DFT results

With DFT (PBEsol), we obtain for KP<sub>3</sub> (I4/mcm, tetragonal) (keeping the RbP<sub>3</sub> lattice) (remark: doubtful) a static dielectric constant κ of 10.4.
With DFT (PBEsol), we obtain for In4SiGe3O14 (P1) a static dielectric constant κ of 13.7.
Calculations on Na3AgBr3I (Cm) with r2SCAN meta-GGA yield a static dielectric constant κ of 4.3.
With r2SCAN meta-GGA, we obtain for Ag<sub>2</sub>BeSiS<sub>4</sub> (I-4, tetragonal) a static dielectric constant κ of 8.4.
With DFT (PBEsol), we obtain for Mg<sub>2</sub>SeTe (R-3m, rhombohedral) a static dielectric constant κ of 20.5.
Experimentally, unstrained Pb3O4 (P42/mbc) has a static permittivity of 17.8 (at 400 MHz). Calculations on Pb3O4 (Pbam) (-1.5% biaxial strain in the (100) plane) with DFT (PBEsol) yield a static dielectric constant κ of 26.0.
With r2SCAN meta-GGA, we obtain for Pb<sub>2</sub>GeSiO<sub>8</sub> (C2/m, monoclinic) (keeping the Sn<sub>2</sub>GeSiO<sub>8</sub> lattice) (remark: doubtful: a control may not isolate what it is meant to, or may not be quite as described) a static dielectric constant κ of 15.9.
With r2SCAN+D3(BJ), we obtain for SrMg<sub>2</sub>P<sub>2</sub>O<sub>8</sub> (R-3, rhombohedral) a static dielectric constant κ of 9.7.
Calculations on AsSeS (P2<sub>1</sub>, monoclinic) with r2SCAN and r2SCAN+rVV10 yield a static dielectric constant κ of 8.4.
Calculations on Ti<sub>3</sub>Pt<sub>4</sub>Bi<sub>2</sub>Sb<sub>2</sub> (I-42m, tetragonal) with r2SCAN meta-GGA yield a static dielectric constant κ of 24.1.
Experimentally, SrSiO3 (C2/c) has a static permittivity of 7 (approximate value). Calculations on SrSiO3 (P212121) with r2SCAN meta-GGA yield a static dielectric constant κ of 9.9.
With r2SCAN meta-GGA, we obtain for CsTa3O6(SeO3)2 (P-3m1) (remark: has imaginary modes) a static dielectric constant κ of 43.5.
Calculations on B<sub>5</sub>As<sub>2</sub>P<sub>3</sub> (R3m, rhombohedral) with DFT (PBEsol) yield a static dielectric constant κ of 9.6.
With DFT (PBEsol), we obtain for Mg6SSe2Te3 (Pm) (+2.4% biaxial strain in the (100) plane) a static dielectric constant κ of 8.1.
Calculations on CaCrO(AsO<sub>4</sub>) (C2/c, monoclinic) with r2SCAN+U and HSE06 yield a static dielectric constant κ of 10.6.
With DFT (PBEsol), we obtain for Cs2BaCd2Se4 (C2/m) a static dielectric constant κ of 10.7.
Calculations on Mg<sub>2</sub>SnSiN<sub>4</sub> (I-4, tetragonal) (biaxially strained by -4.5% in the (001) plane, cell otherwise fixed) with DFT (PBEsol) yield a static dielectric constant κ of 8.5.
Calculations on Ba<sub>4</sub>Te<sub>3</sub>Se (Pm-3m, cubic) (keeping the Ba<sub>4</sub>PoTe<sub>3</sub> lattice) with DFT (PBEsol) yield a static dielectric constant κ of 20.0.
Calculations on Ba<sub>4</sub>PI<sub>4</sub>Br (C2/m, monoclinic) (under biaxial strain of +1.6% in the (100) plane) with DFT (PBEsol) yield a static dielectric constant κ of 10.0.
With r2SCAN meta-GGA, we obtain for CsK2AsO4 (I-42m) (at 2.5 GPa) a static dielectric constant κ of 8.3.